First-principles data

compound  space group  system  theory  remark  result
LaIr2  Fd-3m  -  HSE06  -  softest optical mode frequency at q = 0 (negative if unstable) 61.09 cm-1
BaInP  P3m1  -  HSE06  -  calculated energy band gap 0.82 eV
In5Cl9  R-3c  -  r²SCAN + spin-orbit coupling  -  valence-band spin-splitting energy 0.00 meV; spin-splitting parameter α of the valence band 0.00 eV Å; SOC-induced conduction-band spin splitting 0.00 meV; spin-splitting strength α in the conduction band 0.00 eV Å
platinum contact on GaAs, Pt(001)/GaAs(001), with beryllium on the gallium site at the interface  -  1.56×10¹⁴/cm²  r²SCAN  a nearly equal site gives another shift; a lone dopant may differ; an idealized interface; this method failed its lab check on Si and Ge  Schottky barrier height for electrons, φBn 0.55 eV; valence-band Schottky barrier 0.41 eV
Li3LaAs2  P-3m1  -  HSE06  -  electronic dielectric constant 10.6; index of refraction (n) 3.25; refractive index anisotropy (Δn) 0.007; reflectance R (hν < Eg) 0.281; electronic dipole polarizability 21.0 Å³ per formula unit
MgHgO2  R-3m  -  PBEsol  -  elastic tensor component C13 57.45 GPa; elastic tensor component C33 412.2 GPa; elastic tensor component C44 5.20 GPa; Poisson's ratio (Voigt–Reuss–Hill average) 0.370
rhombohedral Ba3P2O8(0001)/trigonal Ba5Nb4O15(0001)  -  -  r²SCAN+rVV10 with HSE06 band edges  -  VBO (Ba3P2O8 relative to Ba5Nb4O15) -0.0561 eV; CBO (Ba3P2O8 relative to Ba5Nb4O15) 2.90 eV
ZrPd5Sb  P4/mmm  -  r²SCAN  -  interband ε2 at 3 eV 15; interband ε2 at 5 eV 8.1
TiW2TaCo8  P3m1  -  EAM (force field)  without LO-TO splitting  maximum zone-center phonon frequency (no LO-TO splitting) 412 cm-1
Y2ZnNiSe5  Cmc21  -  r²SCAN+rVV10  -  density 6.03 g cm⁻³; energy above the convex hull of competing phases 97 meV/atom; E_coh per atom 4.58 eV atom⁻¹
β-Si3N4  P63/m  vacancy of Si next to interstitial O  r²SCAN  v_Si–O_i(0) can rearrange into a lower defect; v_Si–O_i(-1) can rearrange into a lower defect; v_Si–O_i can rearrange into a lower defect  trap level Et − Ev (-/0) 0.91 eV
Ag7Au2  P-62m  -  r²SCAN  -  ⟨ε2^inter⟩ (800–2500 nm) 27
GaAl2BSb4  Pm  -  PBEsol  -  compression modulus 61 GPa
Hf2ZrNiPd3As4  Pm  -  r²SCAN + spin-orbit coupling  The undoped crystal's own electrons and holes change the coefficient by 10 μV/K or more up to 10²⁰ per cm³ at 300 K, up to 10²¹ at 600 K and up to 10²¹ at 900 K, and the second set's often at heavier doping and lower temperature too. Those values, of which some even have their sign reversed, hang on the overlap, and on giving electrons and holes the same relaxation time. r2SCAN can close a real gap. HSE06 gives these bands no gap  intrinsic S at T = 300 K along the principal axis with the smallest σ 24 μV K⁻¹; intrinsic S at T = 600 K along the principal axis with the smallest σ 21 μV K⁻¹; intrinsic S at T = 900 K along the principal axis with the smallest σ -9 μV K⁻¹
cadmium pyroniobate  Ima2  -  r²SCAN shifted to the HSE06 gap  -  refractive index along the a axis at 589 nm 2.35; index of refraction for b-polarized light (589 nm) 2.34; nc(589 nm) 2.31
SrIrGa6  P4/mmm  -  r²SCAN  -  energy below which phonons contribute half of the electrical resistivity at 77 K 10 meV
Sc4Ru2GaSn  R-3m  point defect Cd_Ga, 1 in every 4 substituted  r²SCAN  -  mean density of states in a window of roughly ±0.4 eV centred on EF 0.484 states/eV per atom
CsRuOsO6  Imma  -  r²SCAN  -  number of electrons in occupied 5p states per Cs atom 6.0; DOS-weighted average of E − EF over occupied Cs 5p states -7.49 eV; number of electrons in occupied 4d states per Ru atom 5.7; DOS-weighted average of E − EF over occupied Ru 4d states -4.38 eV; number of electrons in occupied 5d states per Os atom 5.0; DOS-weighted average of E − EF over occupied Os 5d states -5.65 eV
CuGeAsTe  R3m  -  r²SCAN+rVV10  -  formation energy from the elements -0.04 eV atom⁻¹
potassium manganate  Pnma  -  r²SCAN+U  -  distance between the nearest manganese and oxygen atoms 1.63 angstrom; distance between the nearest potassium and oxygen atoms 2.69 angstrom
tetragonal InGaAs2(100) [zincblende (110)]/trigonal CaZn2As2(10-11)  -  -  r²SCAN+rVV10 with HSE06 band edges  -  VBO (InGaAs2 relative to CaZn2As2) -0.31 eV; CBO (InGaAs2 relative to CaZn2As2) -0.97 eV
Bi3Al5O12  Ia-3d  -  HSE06  -  calculated energy band gap 4.36 eV
Pb2Sn2Se2TeS  Cm  -1.6% [010] uniaxial strain  r²SCAN  doubtful: the cells may differ in a second way, such as a distortion that only some of them made, so their differences needn't come from the stated change; without LO-TO splitting  maximum zone-center phonon frequency (no LO-TO splitting) 178 cm-1
Cd2HgZnSe4  Imm2  -  PET-OMat-S (machine-learned potential)  -  average volume per atom 28.5 Å³/atom